Simulation summary

compound & symmetry & functional & shortest distance from Ag to its first shell of neighbours [Å] & longest distance from Ag to its first shell of neighbours [Å] \\
\hline
CdAg2SiSSe3 & Cm & HSE06 & 2.544 & 2.667 \\